Simulation summary

Compound	Symmetry	Functional	Unit cell volume [Å³]	Number of formula units Z
trigonal AuB	P3̄m1	PET-OMAD-S (machine-learned potential)	48.90	2